1. SrNi2As2 [P4/nmm]: DFT-r2SCAN volume of the unit cell 172.0 Å³, number of formula units Z 2, volume per atom 17.20 Å³
2. HgCdSe2 [P3m1, #156]: PBEsol+D3(BJ) volume of the unit cell (4 atoms) 111.0 Å³